| Compound | Space group | Theory | Spectral extent of optical hyperbolicity [eV] | Average imaginary part of the interband relative permittivity (800–2500 nm) |
|---|---|---|---|---|
| Zn<sub>6</sub>Au<sub>6</sub>Y | P6/mmm | r2SCAN | 0.00 | 66 |
| Zr4CuAs | P4/mcc | r2SCAN | 0.00 | 44 |
| CaPdAg | Imma | r2SCAN | 0.00 | 35 |
| AlPtNiMn | I-4m2 | r2SCAN | 0.00 | 16 |
| Ga<sub>2</sub>In<sub>6</sub>Sr | P4/mmm | r2SCAN | 0.00 | 72 |
| SnGa<sub>9</sub>In<sub>2</sub> | P4/mmm | r2SCAN | 0.00 | 50 |
| SrAg2In | Pnma | r2SCAN | 0.00 | 39 |
| CaCuGe3 | I4mm | r2SCAN | 0.00 | 31 |
| Al<sub>2</sub>Au<sub>2</sub>Sm | P4/nmm | r2SCAN | 0.00 | 29 |
| Au2InGeTe4 | I-4 | r²SCAN+rVV10 | 0.09 | 6.7 |
| Au<sub>6</sub>LaCa<sub>2</sub> | P6/mmm | r2SCAN | 0.00 | 21 |
| AlNi<sub>6</sub>Ca<sub>2</sub>Si | R-3 | r2SCAN | 0.00 | 32 |